DFT results

Hole-type charge carriers in BaWN3 in C2/m was studied in r²SCAN with spin–orbit coupling (remark: The undoped crystal's own electrons and holes change the coefficient by 10 μV/K or more up to 10¹⁸ per cm³ at 900 K, and the second set's often at heavier doping and lower temperature too. Those values hang on the gap, and on giving electrons and holes the same relaxation time. r2SCAN usually makes a gap too narrow. HSE06 gives these bands a gap of 2.02 eV), where its Seebeck coefficient at 300 K (doping 1e+18 per cm³) equals 681 μV/K, its Seebeck coefficient at 300 K (doping 1e+19 per cm³) equals 484 μV/K, its Seebeck coefficient at 300 K (doping 1e+20 per cm³) equals 293 μV/K and its Seebeck coefficient at 300 K (doping 1e+21 per cm³) equals 135 μV/K. Within HSE06 with spin–orbit coupling, electrons as charge carriers in B1 YSb is found to have a Seebeck coefficient at 300 K (doping 1e+18 per cm³) of -9 μV/K, a Seebeck coefficient at 300 K (doping 1e+19 per cm³) of -9 μV/K, a Seebeck coefficient at 300 K (doping 1e+20 per cm³) of -9 μV/K and a Seebeck coefficient at 300 K (doping 1e+21 per cm³) of -10 μV/K. Electrons as charge carriers in half-Heusler TiPdSn was studied in HSE06 with spin–orbit coupling, where its Seebeck coefficient at 300 K (doping 1e+18 per cm³) equals -571 μV/K, its Seebeck coefficient at 300 K (doping 1e+19 per cm³) equals -373 μV/K, its Seebeck coefficient at 300 K (doping 1e+20 per cm³) equals -185 μV/K and its Seebeck coefficient at 300 K (doping 1e+21 per cm³) equals -55 μV/K. Within r²SCAN with spin–orbit coupling, electrons as charge carriers in Ba2Ca2BiPO in I4mm (remark: The undoped crystal's own electrons and holes change the coefficient by 10 μV/K or more up to 10¹⁸ per cm³ at 300 K, up to 10¹⁹ at 600 K and up to 10¹⁹ at 900 K, and the second set's often at heavier doping and lower temperature too. Those values hang on the gap, and on giving electrons and holes the same relaxation time. r2SCAN usually makes a gap too narrow. HSE06 gives these bands a gap of 0.37 eV) is found to have a Seebeck coefficient at 300 K (doping 1e+18 per cm³) of -301 μV/K, a Seebeck coefficient at 300 K (doping 1e+19 per cm³) of -140 μV/K and a Seebeck coefficient at 300 K (doping 1e+20 per cm³) of -50 μV/K. Electrons in hP12-WB2 in P63/mmc was studied in r²SCAN with spin–orbit coupling (remark: The undoped crystal's own electrons and holes change the coefficient by 10 μV/K or more up to 10²¹ per cm³ at 300 K, up to 10²¹ at 600 K and up to 10²¹ at 900 K, and the second set's often at heavier doping and lower temperature too. Those values hang on the overlap, and on giving electrons and holes the same relaxation time. r2SCAN can close a real gap), where its Seebeck coefficient at 300 K (doping 1e+21 per cm³) equals -3 μV/K. Holes in ThNiSn in F-43m was studied in HSE06 with spin–orbit coupling, where its Seebeck coefficient at 300 K (doping 1e+18 per cm³) equals 291 μV/K, its Seebeck coefficient at 300 K (doping 1e+19 per cm³) equals 219 μV/K, its Seebeck coefficient at 300 K (doping 1e+20 per cm³) equals 80 μV/K and its Seebeck coefficient at 300 K (doping 1e+21 per cm³) equals 45 μV/K. Within HSE06 with spin–orbit coupling, holes in Sc3VO7 in C2221 is found to have a Seebeck coefficient at 300 K (doping 1e+18 per cm³) of 563 μV/K, a Seebeck coefficient at 300 K (doping 1e+19 per cm³) of 366 μV/K, a Seebeck coefficient at 300 K (doping 1e+20 per cm³) of 186 μV/K and a Seebeck coefficient at 300 K (doping 1e+21 per cm³) of 90 μV/K. Within r²SCAN with spin–orbit coupling, electrons as charge carriers in Cu4Al in P213 (remark: The undoped crystal's own electrons and holes change the coefficient by 10 μV/K or more up to 10²¹ per cm³ at 300 K, up to 10²¹ at 600 K and up to 10²¹ at 900 K, and the second set's often at heavier doping and lower temperature too. Those values, of which some even have their sign reversed, hang on the overlap, and on giving electrons and holes the same relaxation time. r2SCAN can close a real gap. HSE06 gives these bands no gap) is found to have a Seebeck coefficient at 300 K (doping 1e+18 per cm³) of 4 μV/K, a Seebeck coefficient at 300 K (doping 1e+19 per cm³) of 4 μV/K, a Seebeck coefficient at 300 K (doping 1e+20 per cm³) of 4 μV/K and a Seebeck coefficient at 300 K (doping 1e+21 per cm³) of 1 μV/K. Electrons in Ba3WO6 in C2/m was studied in r²SCAN with spin–orbit coupling, where its Seebeck coefficient at 300 K (doping 1e+18 per cm³) equals -480 μV/K, its Seebeck coefficient at 300 K (doping 1e+19 per cm³) equals -286 μV/K, its Seebeck coefficient at 300 K (doping 1e+20 per cm³) equals -123 μV/K and its Seebeck coefficient at 300 K (doping 1e+21 per cm³) equals -60 μV/K. Within r²SCAN with spin–orbit coupling, hole-type charge carriers in BiAuSeS in R3m (remark: The undoped crystal's own electrons and holes change the coefficient by 10 μV/K or more up to 10¹⁹ per cm³ at 600 K and up to 10²⁰ at 900 K, and the second set's often at heavier doping and lower temperature too. Those values, of which some even have their sign reversed, hang on the gap, and on giving electrons and holes the same relaxation time. r2SCAN usually makes a gap too narrow. HSE06 gives these bands a gap of 0.71 eV) is found to have a Seebeck coefficient at 300 K (doping 1e+18 per cm³) of 658 μV/K, a Seebeck coefficient at 300 K (doping 1e+19 per cm³) of 461 μV/K, a Seebeck coefficient at 300 K (doping 1e+20 per cm³) of 270 μV/K and a Seebeck coefficient at 300 K (doping 1e+21 per cm³) of 107 μV/K. Electrons in Tm2NiAs2 in P63/mmc was studied in r²SCAN with spin–orbit coupling (remark: The undoped crystal's own electrons and holes change the coefficient by 10 μV/K or more up to 10²¹ per cm³ at 300 K, up to 10²¹ at 600 K and up to 10²¹ at 900 K, and the second set's often at heavier doping and lower temperature too. Those values hang on the overlap, and on giving electrons and holes the same relaxation time. r2SCAN can close a real gap. In the DFT code and without spin-orbit coupling, HSE06 gives these bands no gap), where its Seebeck coefficient at 300 K (doping 1e+18 per cm³) equals -10 μV/K, its Seebeck coefficient at 300 K (doping 1e+19 per cm³) equals -10 μV/K, its Seebeck coefficient at 300 K (doping 1e+20 per cm³) equals -12 μV/K and its Seebeck coefficient at 300 K (doping 1e+21 per cm³) equals -19 μV/K. Within HSE06 with spin–orbit coupling, electrons in Sr2Sb2O2Se3 in C2/m is found to have a Seebeck coefficient at 300 K (doping 1e+18 per cm³) of -470 μV/K, a Seebeck coefficient at 300 K (doping 1e+19 per cm³) of -280 μV/K, a Seebeck coefficient at 300 K (doping 1e+20 per cm³) of -126 μV/K and a Seebeck coefficient at 300 K (doping 1e+21 per cm³) of -35 μV/K. Hole-type charge carriers in YbAuSb in P63mc was studied in r²SCAN with spin–orbit coupling (remark: The undoped crystal's own electrons and holes change the coefficient by 10 μV/K or more up to 10²¹ per cm³ at 300 K, up to 10²¹ at 600 K and up to 10²¹ at 900 K, and the second set's often at heavier doping and lower temperature too. Those values, of which some even have their sign reversed, hang on the overlap, and on giving electrons and holes the same relaxation time. r2SCAN can close a real gap), where its Seebeck coefficient at 300 K (doping 1e+18 per cm³) equals -61 μV/K, its Seebeck coefficient at 300 K (doping 1e+19 per cm³) equals -61 μV/K, its Seebeck coefficient at 300 K (doping 1e+20 per cm³) equals -61 μV/K and its Seebeck coefficient at 300 K (doping 1e+21 per cm³) equals -46 μV/K. Within r²SCAN with spin–orbit coupling, hole-type charge carriers in γ-BaAlF5 in P21 (remark: The holes are so heavy that they may hop rather than move in bands, which the calculation assumes) is found to have a Seebeck coefficient at 300 K (doping 1e+18 per cm³) of 783 μV/K, a Seebeck coefficient at 300 K (doping 1e+19 per cm³) of 584 μV/K, a Seebeck coefficient at 300 K (doping 1e+20 per cm³) of 387 μV/K and a Seebeck coefficient at 300 K (doping 1e+21 per cm³) of 195 μV/K. Within HSE06 with spin–orbit coupling, hole-type charge carriers in C20H26O16Zn2 in P-1 (remark: The holes are so heavy that they may hop rather than move in bands, which the calculation assumes) is found to have a Seebeck coefficient at 300 K (doping 1e+18 per cm³) of 690 μV/K, a Seebeck coefficient at 300 K (doping 1e+19 per cm³) of 491 μV/K, a Seebeck coefficient at 300 K (doping 1e+20 per cm³) of 293 μV/K and a Seebeck coefficient at 300 K (doping 1e+21 per cm³) of 88 μV/K. Electrons as charge carriers in CH3CsN2O in P212121 was studied in r²SCAN with spin–orbit coupling, where its Seebeck coefficient at 300 K (doping 1e+18 per cm³) equals -469 μV/K, its Seebeck coefficient at 300 K (doping 1e+19 per cm³) equals -275 μV/K, its Seebeck coefficient at 300 K (doping 1e+20 per cm³) equals -110 μV/K and its Seebeck coefficient at 300 K (doping 1e+21 per cm³) equals -38 μV/K.